Simulation summary

Crystal; Space group; Theory; Cell volume per atom [Å^3/atom]
HfTaSTe3; P3m1, no. 156; r2SCAN+D3(BJ); 26.6
NaCaAcBr6; P-31c; r2SCAN+rVV10; 34.5